DFT results

| Formula | Symmetry | Case | Theory | Theoretical widest gap near the Fermi level [eV] | Theoretical gap between filled and empty levels [eV] |
|---|---|---|---|---|---|
| AgKSiF<sub>6</sub> | P312 | calcium substitutional on silver (Ca<sub>Ag</sub>), on 1 of 6 sublattice sites | HSE06 hybrid DFT | 5.045 | 0.000 |